BrPTl2 (P4/mmm) by PBEsol -> volume of the unit cell (4 atoms) 99.88 Å³, volume per atom 24.97 Å³
BaI6RbSrTl (R3) by vdW-DF2 -> volume of the unit cell (hexagonal axes) 1632 Å³, number of formula units Z 3, volume per atom 54.40 Å³
AsFHg2 (R3m) by SevenNet-0 (machine-learned potential) (remark: doubtful: it relaxed to a cell whose proportions differ from the given one's by over 8%) -> volume of the unit cell (hexagonal axes) 269.6 Å³, number of atoms in the cell 12
epsilon-tungsten hemicarbide by PET-OMAD-S (machine-learned potential) -> volume of the unit cell 111.2 Å³, number of atoms in the cell 9, volume per atom 12.36 Å³
Ag2GeO3 (P212121) by r²SCAN -> volume of the unit cell 343.6 Å³, number of formula units Z 4
PtSbSr (I41md) by r2SCAN+rVV10 -> volume of the unit cell (Z = 4) 316.6 Å³
CuN3 (cuprous azide) (I41/amd) by r2SCAN+rVV10 -> volume of the unit cell 357.4 Å³, number of formula units Z 8
Al5N2AsSb2 (Imm2) by PBEsol -> volume of the unit cell 342.3 Å³, number of formula units Z 2, volume per atom 17.11 Å³
Pb2STe (P4/mmm) by revTPSS -> volume of the unit cell 122.1 Å³, number of formula units Z 1
Ga4P3Sb (I-42m) by HSE06 -> volume of the unit cell (16 atoms) 356.4 Å³
Ti3Y (P63/mmc) by AM05 -> volume of the unit cell (Z = 2) 159.9 Å³
AgBiNi3Sn2 (Cm) by r²SCAN -> volume of the unit cell (14 atoms) 250.2 Å³
Al3Sn7 (C2/m) by r²SCAN -> volume of the unit cell 1220 Å³, number of formula units Z 4
N2O2S4 (P-1) by r2SCAN+rVV10 -> volume of the unit cell (Z = 2) 289.3 Å³, volume per atom 18.08 Å³
Ge3Si (P-4m2) by PET-OMat-S (machine-learned potential) -> volume of the unit cell 91.49 Å³, number of formula units Z 1
Mo14NbTi (Cmmm) by MACE-MPA-0 (machine-learned potential) -> volume of the unit cell (Z = 2) 508.1 Å³
PtRh3Te8 (P-3m1) by r²SCAN -> volume of the unit cell (Z = 1) 298.7 Å³
MgSiO3 (magnesium metasilicate) (Fddd) by r²SCAN -> volume of the unit cell 748.8 Å³, number of formula units Z 16
CoNbSi (P4/nmm) by TM -> volume of the unit cell (6 atoms) 79.56 Å³, volume per atom 13.26 Å³
BrErO (P4/nmm) by HSE06+D3 -> volume of the unit cell (Z = 2) 113.1 Å³
LiIrIn2 (Fm-3m) by PBE -> volume of the unit cell 278.1 Å³, number of atoms in the cell 16
fluorite-type PtSn2 by MS1 -> volume of the unit cell 267.0 Å³, number of atoms in the cell 12, volume per atom 22.25 Å³
BaCo2N2Pd2Sr3 (Fmmm) by PBEsol -> volume of the unit cell 807.5 Å³, number of atoms in the cell 40
double perovskite barium magnesium tungstate (Fm-3m) by PBEsol -> volume of the unit cell (Z = 4) 526.0 Å³
GeSi3 (P-4m2) by revTPSS -> volume of the unit cell (4 atoms) 83.14 Å³
BaBr6Cs2Mn (P-3m1) by PBEsol -> volume of the unit cell (10 atoms) 396.0 Å³, volume per atom 39.60 Å³
Ba2F6Sn (Immm) by WC -> volume of the unit cell (18 atoms) 331.8 Å³, volume per atom 18.43 Å³
Au3Cu2 (Immm) by HSE06 -> volume of the unit cell (10 atoms) 154.0 Å³, volume per atom 15.40 Å³
fcc elemental chromium by r2SCAN-L -> volume of the unit cell 46.32 Å³, number of atoms in the cell 4
Al5CoNi (Cm) by EAM (force field) (remark: doubtful: it relaxed to a cell whose proportions differ from the given one's by over 8%) -> volume of the unit cell 210.5 Å³, number of atoms in the cell 14
AuTaWTe5 (C2/m) by r2SCAN+rVV10 -> volume of the unit cell (Z = 4) 845.8 Å³
SrPbFeNbO6 (F-43m) by PBEsol (remark: not the ground state) -> volume of the unit cell 498.8 Å³, number of atoms in the cell 40